Computed values

## AgCuIn₂Se₂Te₂ (C2)
GGA-PBEsol results
unit cell volume: 453.7 Å³
number of formula units Z: 2

## C12H10Br2ZnN2O4 (P-1)
rVV10 results
unit cell volume: 344.7 Å³
number of formula units Z: 1

## Hf₂Sn (P6₃/mmc)
GGA-PBEsol results
unit cell volume: 125.0 Å³
number of formula units Z: 2

## La₂Rh₃Zn (R3̄m)
r²SCAN results
unit cell volume (hexagonal axes): 340.4 Å³
number of atoms in the cell: 18

## PdAl₃ (Pnma)
r²SCAN results
unit cell volume (16 atoms): 259.6 Å³

## Zr2NiIr3 (R-3m)
r²SCAN results
unit cell volume (hexagonal axes): 288.4 Å³
number of atoms in the cell: 18

## Hf₂ZrVN₄ (Pmm2)
MACE-MPA-0 (machine-learned potential) results
unit cell volume (Z = 1): 90.33 Å³

## HfTi₂InC (P4/mmm)
vdW-DF2 results
unit cell volume (Z = 1): 86.18 Å³

## NiAuAgIn (F4̄3m)
BLYP results
unit cell volume: 291.7 Å³
number of formula units Z: 4

## CuC₂NH₂Br (P1̄)
HSE06+D3 results
unit cell volume: 195.1 Å³
number of formula units Z: 2
volume per atom: 13.93 Å³

## Co7Ni2Cu (P3m1)
GGA-PBEsol results
unit cell volume (Z = 1): 104.4 Å³

## Bi₂CdO₄ (P4₂/mbc)
r2SCAN+rVV10 results
unit cell volume: 500.6 Å³
number of formula units Z: 4

## LiLaAu2Zn2 (C2/m)
HISS results
unit cell volume (Z = 2): 241.6 Å³

## TiCo (Pm3̄m)
GGA-PBEsol results
unit cell volume: 25.46 Å³
number of atoms in the cell: 2

## Mg₂Cd₃Hg₃Te₈ (P222)
PET-OMAD-S+D3(BJ) (machine-learned potential) results
unit cell volume: 526.2 Å³
number of formula units Z: 1

## V₂OF₃ (Cmcm)
r²SCAN results
unit cell volume (Z = 4): 276.7 Å³

## Mg7Hg7ZnMoSe8S8 (Pm)
r2SCAN+rVV10 results
unit cell volume (Z = 1): 808.6 Å³

## Na₃BrI₂ (Cc)
MACE-MPA-0 (machine-learned potential) results
unit cell volume: 1019 Å³
number of formula units Z: 4

## Th4GeSi (I422)
r²SCAN results
unit cell volume: 331.8 Å³
number of atoms in the cell: 12

## NbSi3CGe3 (R3m)
r²SCAN results
unit cell volume (hexagonal axes, 24 atoms): 440.3 Å³

## hcp Mg (P63/mmc)
GGA-PBE results
unit cell volume: 45.64 Å³
number of atoms in the cell: 2
volume per atom: 22.82 Å³

## GeSn₃S₇Se (R3m)
r²SCAN results
unit cell volume (hexagonal axes): 834.1 Å³
number of atoms in the cell: 36

## Mo₂BC (Cmcm)
RPBE results
unit cell volume (16 atoms): 168.8 Å³

## MgPtPdSn (Pmmm)
mBEEF results
unit cell volume (Z = 1): 65.56 Å³

## CoAl₂ (P3̄m1)
LDA results
unit cell volume (Z = 1): 38.48 Å³

## InGa₃As₄ (P4̄m2)
PET-OMAD-S (machine-learned potential) results
unit cell volume (8 atoms): 192.4 Å³

## CrOs₃ (Pmmn)
GGA-PBEsol results
unit cell volume (Z = 2): 106.4 Å³

## Hg₂Sn₃S₈ (R3̄m)
r2SCAN+rVV10 results
unit cell volume (hexagonal axes): 907.9 Å³
number of formula units Z: 3
volume per atom: 23.28 Å³

## Ag₂HgPbSe₂Te₂ (Fmm2)
PET-OMAD-S (machine-learned potential) results
unit cell volume: 987.6 Å³
number of atoms in the cell: 32
volume per atom: 30.86 Å³

## half-Heusler TiPtGe (F-43m)
optB88-vdW results
unit cell volume (Z = 4): 216.6 Å³

## Pb₂Si (Fm3̄m)
r²SCAN results
unit cell volume: 355.6 Å³
number of atoms in the cell: 12

## In₃Al₂Ga₂SbAs₆ (Cm)
HSE results
unit cell volume: 726.6 Å³
number of formula units Z: 2
volume per atom: 25.95 Å³